Calculated properties

formula, space group, theory, result
CoLa2GeN, P2_1/m, DFT (r2SCAN), magnetic moment on the cobalt atom 1.25 Bohr magnetons; magnetic moment on the germanium atom 0.04 Bohr magnetons; magnetic moment on the nitrogen atom 0.08 Bohr magnetons
U3Fe4Ge4, Immm, DFT (r2SCAN), magnetic moment on the iron atom 2.69 Bohr magnetons
Al2IrSc8, Immm, DFT (r2SCAN), magnetic moment on the iridium atom -0.05 Bohr magnetons; magnetic moment on the aluminum atom -0.05 Bohr magnetons
Pt6PdRh, P4/mmm, DFT (r2SCAN), magnetic moment on the rhodium atom 1.19 Bohr magnetons; magnetic moment on the palladium atom 0.31 Bohr magnetons
orthorhombic EuI2, Pbca, r²SCAN+rVV10, magnetic moment on the europium atom 6.94 Bohr magnetons
Nb2CaF11, Ibam, DFT (r2SCAN), magnetic moment on the niobium atom 0.24 Bohr magnetons
Ti12AuIn3, P4/mmm, DFT (r2SCAN), magnetic moment on the gold atom 0.08 Bohr magnetons
Pt2NiY2, Immm, DFT (r2SCAN), magnetic moment on the nickel atom 0.39 Bohr magnetons; magnetic moment on the platinum atom 0.03 Bohr magnetons
Sc3LiI8, R-3m, r²SCAN+rVV10, magnetic moment on the scandium atom 0.46 Bohr magnetons
CuTl2I2Cl2, I4/mmm, r²SCAN+rVV10, magnetic moment on the copper atom 0.47 Bohr magnetons; magnetic moment on the iodine atom 0.09 Bohr magnetons; magnetic moment on the chlorine atom 0.09 Bohr magnetons
GaY2, Pnma, DFT (r2SCAN), magnetic moment on the gallium atom -0.07 Bohr magnetons
Ga5Mn2Zr, I4/mmm, DFT (r2SCAN), magnetic moment on the zirconium atom -0.06 Bohr magnetons; magnetic moment on the manganese atom 3.27 Bohr magnetons